Calculations on ordered Mg$_{0.25}$Zn$_{0.25}$Cd$_{0.5}$Te (Cm) (ε$_{biax}$ = -3% in the (010) plane) with PBEsol yield a strain energy E$_s$ of 12.49 meV atom⁻¹ and a mean in-plane stress σ$_∥$ (positive = tensile) of -2.044 GPa.